{"compound": "Sr₅Hg₂ intermetallic", "space_group": "C2/c, #15", "method": "r2SCAN", "ρ_calc [g/cm^3]": 4.67, "decomposition energy (negative if stable) [meV atom⁻¹]": -6, "crystal binding energy relative to isolated atoms [eV/atom]": 1.78, "DOS(E_F) [per eV per atom]": 0.82}
{"compound": "CsNdHgTe3", "space_group": "Cmcm", "method": "r²SCAN+rVV10", "ρ_calc [g/cm^3]": 6.25, "decomposition energy (negative if stable) [meV atom⁻¹]": -31}
{"compound": "lutetium beryllium oxide Lu₂BeO₄", "space_group": "I4/mmm, #139", "method": "r2SCAN", "ρ_calc [g/cm^3]": 10.19, "decomposition energy (negative if stable) [meV atom⁻¹]": 209, "crystal binding energy relative to isolated atoms [eV/atom]": 6.80}
{"compound": "glassy In₇Sb₂₇Se₆₆", "method": "r²SCAN+rVV10", "remark": "a learned potential made the glass", "volumetric mass density [g/cm^3]": 5.174, "elastic modulus [GPa]": 21.818, "average distance between bonded atoms [Å]": 2.643, "per-atom formation energy [eV/atom]": -0.204}